With HSE06, we obtain for Mg3ZnIn2 (P4/mmm) a unit cell volume of 129.1 Å³ and a number of atoms in the cell of 6.
Calculations on Ca3Ti8S16 (No. 12) with r2SCAN yield a unit cell volume of 1141 Å³ and a number of atoms in the cell of 54.
Calculations on Ga3PAs2 (P3m1) with PBEsol yield a unit cell volume (Z = 1) of 130.7 Å³ and a volume per atom of 21.78 Å³.
Calculations on BaPbTi2O6 (No. 99) with MACE-MPA-0 (machine-learned potential) yield a unit cell volume (Z = 1) of 133.5 Å³ and a volume per atom of 13.35 Å³.
With r2SCAN, we obtain for NbIr2Co (No. 123) a unit cell volume (Z = 1) of 55.61 Å³.
With PBEsol, we obtain for Ir2SnB2 (No. 139) a unit cell volume of 127.1 Å³ and a number of atoms in the cell of 10.
Calculations on Zr5O8 (R-3m) with PBEsol yield a unit cell volume (hexagonal axes, 39 atoms) of 511.7 Å³.
Calculations on CuAgNb2O6 (No. 4) with PBEsol yield a unit cell volume (Z = 2) of 227.8 Å³.
With r2SCAN, we obtain for UIrAl (P-62m) a unit cell volume (9 atoms) of 170.7 Å³.
With r2SCAN+rVV10, we obtain for Sr3Al2Sn2 (No. 71) a unit cell volume (Z = 2) of 441.1 Å³ and a volume per atom of 31.51 Å³.
With r2SCAN+rVV10, we obtain for Ga3B3N5Sb (P3m1) a unit cell volume (Z = 1) of 127.2 Å³ and a volume per atom of 10.60 Å³.
With MACE-MPA-0 (machine-learned potential), we obtain for La2Ni2I (P-6m2) a unit cell volume (Z = 1) of 133.3 Å³.
With r2SCAN, we obtain for CoRh3 (No. 221) a unit cell volume of 53.12 Å³, a number of formula units Z of 1 and a volume per atom of 13.28 Å³.
With r2SCAN, we obtain for BeZnB (No. 216) a unit cell volume (12 atoms) of 120.3 Å³.
Calculations on Ga4PAs2Sb (No. 111) with PBEsol yield a unit cell volume of 187.0 Å³ and a number of formula units Z of 1.
With r2SCAN, we obtain for Ta3WMo (No. 2) a unit cell volume of 170.1 Å³ and a number of atoms in the cell of 10.